DFT results

Q: What does GGA-PBEsol give for Co2B (I4/mcm, tetragonal)?
A: The unit cell volume (Z = 4) is 100.3 Å³ and the volume per atom is 8.357 Å³.